| compound | space group | method | unit-cell volume [Å³] | number of atoms in the cell |
|---|---|---|---|---|
| C<sub>10</sub>H<sub>8</sub>BrN<sub>3</sub>O<sub>2</sub> | P2<sub>1</sub>/m, No. 11 | rVV10 | 505.0 | 48 |